Crystal; Space group; Case; Theory; Remark; Result
CsIBr; Cm; -; mTASK; doubtful; harmonic mean of the directional hole effective masses 2.238 m_e
Ga₂Te₂ClBr; P-1; P-1-ordered, unlike-pair fraction 50%; r2SCAN+D4; -; "harmonic mean of the directional hole effective masses 0.529 m_e; energy relative to the Cm ordering 0.259 meV per atom"
alpha-ruthenocene (C₁₀H₁₀Ru); -; +4.5% shear deformation between [100] and [001]; optB88-vdW; -; harmonic mean of the directional hole effective masses 5.726 m_e
cubic Ba₂BiTaO₆; -; -; vdW-DF-cx; -; harmonic mean of the directional hole effective masses 0.359 m_e